{"formula": "Ru (ruthenium)", "sg": "R-3m", "xc": "PBEsol", "volume of the unit cell (hexagonal axes, 9 atoms) [Å³]": 120.2}
{"formula": "Ti3IrSi4", "sg": "Pm", "xc": "MACE-MPA-0 (machine-learned potential)", "volume of the unit cell [Å³]": 114.2, "number of atoms in the cell": 8}